{"formula": "Pnma NdBO3(101) on P63mc ZnO(10-10)", "xc": "r2SCAN+rVV10 with HSE06 band edges", "remark": "4f levels left out", "valence-band offset (NdBO3 minus ZnO) [eV]": -0.150, "conduction-band offset (NdBO3 minus ZnO) [eV]": 3.75}
{"formula": "cubic CdSe(110) with a cubic KCl(100) overlayer, lattice match 2", "xc": "r2SCAN+rVV10 with HSE06 band edges", "valence-band offset (KCl minus CdSe) [eV]": -1.81, "conduction-band offset (KCl minus CdSe) [eV]": 3.39}
{"formula": "rock-salt MgO(100) with a trigonal Li2CeP2(0001) overlayer", "xc": "r2SCAN+rVV10 with HSE06 band edges", "valence-band offset (Li2CeP2 minus MgO) [eV]": 2.54, "conduction-band offset (Li2CeP2 minus MgO) [eV]": -2.71}
{"formula": "P63/mmc WSe2(0001) on R-3m Ba3V2O8(0001)", "xc": "r2SCAN+rVV10 with HSE06 band edges", "valence-band offset (WSe2 minus Ba3V2O8) [eV]": 0.70, "conduction-band offset (WSe2 minus Ba3V2O8) [eV]": -3.23}